barium zinc diphosphate (BaZnP₂O₇) (P1̄, no. 2), neutral Vac_O, O-rich chemical potentials, position 2i, (x, y, z) = (0.22, 0.52, 0.75)
functional: DFT (r2SCAN)
defect formation energy: 4.33 eV

IGZO (ZnInGaO₄) (Imma, no. 74)
functional: DFT-PBEsol
volume: 11.6 Å³ per atom